Simulation summary

## Mg2InN (P63/mmc)
Boltzmann equation in the hybrid HSE06 results
relative coherence contribution to the lattice thermal conductivity at room temperature (BTE, HSE06): 1.02 %
mean relative phonon linewidth at room temperature (BTE, HSE06): 3.64 %

## Cu₂CdSiTe₂S₂ (C2, #5)
Boltzmann equation in the hybrid HSE06 results
relative coherence contribution to the lattice thermal conductivity at room temperature (BTE, HSE06): 2.15 %
lattice thermal conductivity anisotropy κ_max/κ_min at room temperature (HSE06): 1.18
smallest principal value of the lattice thermal conductivity tensor at room temperature (HSE06): 3.09 W/mK
HSE06 average phonon linewidth-to-frequency ratio at room temperature: 3.0 %
orientationally averaged κ_ph at room temperature from the BTE with HSE06 force constants: 3.45 W/mK